Computed values

formula & space group & case & functional & remark & result \\
\hline
rhombohedral Bi$_3$SbTe$_6$ & R$\bar{3}$m & electron carriers & HSE06+SOC & - & (PF/τ)_max (300 K) 6.3 ×10¹⁰ W/(m K² s); (PF/τ)_max (600 K) 12 ×10¹⁰ W/(m K² s); (PF/τ)_max (900 K) 26 ×10¹⁰ W/(m K² s) \\
monoclinic Ni$_2$PdF$_8$ & C2/m & evaluated at temperature T = 600 K & r²SCAN+U & - & wavenumber below which modes carry 50% of the heat in a polycrystal with 100 nm grains 62 cm⁻¹; wavenumber below which modes carry 90% of the heat in a polycrystal with 100 nm grains 175 cm⁻¹ \\
zinc-blende BeS & F-43m & - & r2SCAN meta-GGA & - & dominant Raman mode frequency 564 cm⁻¹; percentage contribution of the strongest mode to the total integrated Raman intensity 100; Raman scattering efficiency of the most intense mode 110 ×10⁻⁹ per cm per sr; Raman efficiency summed over all modes 110 ×10⁻⁹ per cm per sr; directionally averaged high-frequency permittivity 4.94 \\
rhombohedral MnTi$_3$Se$_6$ & R$\bar{3}$ & - & r2SCAN meta-GGA & - & magnetization M 0.30 μ_B/atom \\
tetragonal MnZnSi & P4/nmm & - & HISS & not the ground state; doubtful; without LO-TO splitting & highest Γ-point phonon frequency 360 cm⁻¹ \\
Ba$_{0.35}$Ca$_{0.65}$WO$_4$ & C2/c & chemically disordered alloy & HSE06 hybrid DFT & - & theoretical electronic band gap E$_g$ with SOC included 5.84 eV; theoretical band gap bowing parameter 0.25 eV \\
WRuB & C2/m & - & r2SCAN meta-GGA & - & modulus of rigidity 137 GPa; E 362 GPa; transverse contraction ratio 0.32; mass per unit volume 14.2 g/cm3; bulk modulus B 334 GPa; A$_U$ 1.2 \\
La2CdSi2 & P4/mbm & - & r2SCAN meta-GGA & - & La 5d projected DOS at the Fermi level (states/eV per La atom) 0.69; La 4f projected DOS at the Fermi level (states/eV per La atom) 0.049; Cd 4d projected DOS at the Fermi level (states/eV per Cd atom) 0.013; Si 3p projected DOS at the Fermi level (states/eV per Si atom) 0.16 \\